We ran r2SCAN on Ca₂Ir₃Si₅ [C2/c, No. 15] and found that its ΔE_hull is 0.0 meV atom⁻¹, its crystal binding energy relative to isolated atoms is 5.75 eV per atom, its DOS at the Fermi level is 0.21 per eV per atom, its bare electronic specific heat coefficient γ is 4.9 mJ/(mol K²), its D_calc is 8.01 g/cm³ and its DFT+SOC formation energy is -0.852 eV per atom.

When NaGaO2 [R-3m] is calculated with r2SCAN, the constant-volume heat capacity (Cv, 50 K) is 6.4 J/(mol K), the constant-volume heat capacity (Cv, 100 K) is 28.0 J/(mol K), the constant-volume heat capacity (Cv, 200 K) is 62.4 J/(mol K), the constant-volume heat capacity (Cv, 298 K) is 78.8 J/(mol K), the constant-volume heat capacity (Cv, 600 K) is 93.6 J/(mol K) and the constant-volume heat capacity (Cv, 1000 K) is 97.6 J/(mol K).

When CaLaRh2Al [Imm2] is calculated with r2SCAN, the ΔE_hull is 12 meV atom⁻¹, the crystal binding energy relative to isolated atoms is 4.88 eV per atom, the DOS at the Fermi level is 0.49 per eV per atom, the bare electronic specific heat coefficient γ is 5.80 mJ/(mol K²) and the D_calc is 6.38 g/cm³.

We ran PBEsol+DMFT on Ir₃Pt₂Pd [P1̄, No. 2] and found that its coefficient of the T-linear term in the electronic heat capacity is 17.034 mJ/(mol K²).

We ran r2SCAN on Sr₃Mg₂Zn₄ [C2/m, No. 12] and found that its ΔE_hull is 43 meV atom⁻¹, its crystal binding energy relative to isolated atoms is 1.79 eV per atom, its DOS at the Fermi level is 0.66 per eV per atom, its bare electronic specific heat coefficient γ is 14.13 mJ/(mol K²) and its D_calc is 3.88 g/cm³.

When CaLa₃Zn₂ [Pmc2₁, No. 26] is calculated with r2SCAN, the ΔE_hull is 13 meV atom⁻¹, the crystal binding energy relative to isolated atoms is 3.02 eV per atom, the DOS at the Fermi level is 0.77 per eV per atom, the bare electronic specific heat coefficient γ is 10.86 mJ/(mol K²) and the D_calc is 5.46 g/cm³.

We ran r2SCAN+rVV10 on CaLa₄Sb₅ [Immm, No. 71] and found that its ΔE_hull is 54 meV atom⁻¹, its crystal binding energy relative to isolated atoms is 4.69 eV per atom, its DOS at the Fermi level is 0.49 per eV per atom, its bare electronic specific heat coefficient γ is 11.5 mJ/(mol K²), its D_calc is 5.81 g/cm³ and its DFT+SOC formation energy is -1.390 eV per atom.

When Ti₅CuSb₂ [I4/mcm, No. 140] is calculated with r2SCAN, the equilibrium volume at room temperature is 17.59 Å^3/atom, the density at room temperature is 6.45 g/cm³, the static-lattice bulk modulus is 120 GPa, the modulus of hydrostatic compression at a temperature of 0 K is 118 GPa, the modulus of hydrostatic compression at a temperature of 300 K is 115 GPa and the isobaric heat capacity at room temperature is 195.2 J/(mol K).